Calculated properties

* tetragonal WSi2 (I4/mmm), (101) surface, ending in Si over W: DFT (r2SCAN) change in distance of the outermost Si atoms from the slab midplane on relaxation -0.12 Å
* C6H18Cl2N2O2 (P-1): r2SCAN+rVV10 shifted to the HSE06 gap index of refraction at 589 nm almost perpendicular to the ab-plane 1.61, refractive index at 589 nm in a direction 44° from the a axis 1.63, refractive index at 589 nm in a direction 37° from the b axis 1.63